Q: What does r²SCAN give for orthorhombic CCo2GaLa (Cmcm, No. 63)?
A: The states at the Fermi level is 0.61 per eV per atom.

Q: What does r²SCAN give for orthorhombic Ag2Pd3Sr8 (Cmmm, No. 65)?
A: The unscreened plasma energy of free electrons is 2.63 eV, the least unscreened plasma energy over polarisations is 2.45 eV, the lowest plasmon is 8.70 eV, the plasmonic quality −ε1/ε2 at 633 nm is 0.82, the sunlight absorbed by an opaque piece is 39 % and the daylight through a 10 nm film is 49 %.

Q: What does r²SCAN give for orthorhombic B4GdW (Pbam, No. 55)?
A: The electrons per atom (filled shells, B 2p) is 2.5 and the band centre from the valence band top (filled shells, B 2p) is -4.45 eV.

Q: What does r²SCAN give for tetragonal CuHf5Mn4 (P4/mmm, No. 123) (+2.4% strain along [110], no Poisson relaxation)?
A: The net magnetic moment is 0.24 μB/atom.

Q: What does HSE give for orthorhombic As2S2Te (Cmc2_1, No. 36)?
A: The theoretical least direct gap is 1.73 eV and the theoretical band gap with spin-orbit coupling is 1.61 eV.

Q: What does r²SCAN give for Fe2Ni (Cmcm)?
A: The elastic constant (C44) is 91.1 GPa, the elastic constant (C55) is 119 GPa and the elastic constant (C66) is 96.8 GPa.

Q: What does r2SCAN+rVV10 shifted to the HSE06 gap give for tetragonal Bi2Mg4RbSb (P4/mmm, No. 123)?
A: The refractive index at long wavelengths is 3.10, the electronic permittivity is 9.59, the refractive index at 589 nm is 3.80, the birefringence at long wavelengths is 0.068, the birefringence at 589 nm is 0.237 and the onset of direct absorption at 1 per μm is 1.44 eV.

Task: estimate the r2SCAN+rVV10 result for Fd-3m LiGa(111) on F-43m SiGe(110) (remark: this method failed a lab check: work of separation).
Answer: work of separation 1.67 J/m²